DFT results

Compound, Symmetry, Case, Functional, Result
PtAg3 intermetallic, Pm-3m, "zinc atom occupying a platinum lattice site, 1 in every 8 substituted", HSE, N(E) within ~0.4 eV of EF 0.204 states/eV per atom
Amm2 La4O4Se3(110) on Fd-3m Si(110), -, -, r2SCAN+rVV10, ideal work of separation 1.80 J m⁻²; shortest interatomic distance across the interface 1.62 Å; potential step due to the interface dipole -1.15 eV
SrPt2Zn3 intermetallic, P6/mmm, -, GGA-PBEsol, elastic constant C33 228.0 GPa; elastic constant C44 47.57 GPa; Poisson's ratio (Voigt–Reuss–Hill average) 0.313; polycrystalline longitudinal sound velocity 4.035 km s⁻¹; transverse wave speed cT in a polycrystalline solid 2.106 km s⁻¹; elastic-constant Debye temperature TD 267.9 K
terbium iridium silicide (TbIrSi3), I4mm, p-type conduction, HSE, Seebeck coefficient S at T = 600 K and doping concentration 1e+18 cm⁻³ 5 μV K⁻¹; Seebeck coefficient S at T = 600 K and doping concentration 1e+19 cm⁻³ 5 μV K⁻¹; Seebeck coefficient S at T = 600 K and doping concentration 1e+20 cm⁻³ 5 μV K⁻¹; Seebeck coefficient S at T = 600 K and doping concentration 1e+21 cm⁻³ 4 μV K⁻¹